First-principles data

La5Zn2N2 in Ima2 / r²SCAN+rVV10 / La 5d projected DOS at the Fermi level (states/eV per La atom) 0.81 / La 4f projected DOS at the Fermi level (states/eV per La atom) 0.064 / Zn 3d projected DOS at the Fermi level (states/eV per Zn atom) 0.009 / N 2p projected DOS at the Fermi level (states/eV per N atom) 0.069
Li2PaI8 in C2/m / r²SCAN+rVV10 / Pa 6d projected DOS at the Fermi level (states/eV per Pa atom) 0.001 / Pa 5f projected DOS at the Fermi level (states/eV per Pa atom) 0.94 / I 5p projected DOS at the Fermi level (states/eV per I atom) 0.077